DFT results

crystal  symmetry  functional  formation energy [eV per atom]
Sn8Nb7O24(AsO4)  Cm  r²SCANh  -2.13
YCuMnTe3  Cmcm  r²SCAN+rVV10  -0.82
GeSi4C  Imm2  PET-OMat-S (machine-learned potential)  0.28
(N2H6)Br2·2H2O  P2_1/c  r²SCAN+rVV10  -0.66